First-principles data

We ran SCAN+rVV10 on NaLaSn2O6 [R3] and found that its volume of the unit cell (hexagonal axes, Z = 3) is 381.6 Å³. When wurtzite aluminum nitride [P6₃mc] is calculated with rSCAN, the volume of the unit cell is 41.62 Å³ and the number of atoms in the cell is 4. When Mg₃AgIn₂ intermetallic [P4/mmm] is calculated with r2SCAN, the volume of the unit cell is 127.0 Å³ and the number of atoms in the cell is 6. When sodium silicide (NaSi₂) [P4₁32] is calculated with PBEsol, the volume of the unit cell (Z = 4) is 258.0 Å³. When Mg₃SeS₂ [Immm] is calculated with r2SCAN+rVV10, the volume of the unit cell (12 atoms) is 219.8 Å³. We ran EAM (force field) on Ta₃Pd intermetallic [Cmmm] (remark: doubtful: it relaxed to a cell whose proportions differ from the given one's by over 8%) and found that its volume of the unit cell is 141.1 Å³ and its number of formula units Z is 2. We ran r2SCAN on lithium hexafluorotantalate (LiTaF₆) [R3̄] and found that its volume of the unit cell (hexagonal axes) is 320.6 Å³ and its number of atoms in the cell is 24. We ran PET-MAD-S 1.6 (machine-learned potential) on copper tin germanide (Cu₆SnGe) [Pmm2] and found that its volume of the unit cell (8 atoms) is 105.5 Å³ and its volume per atom is 13.19 Å³.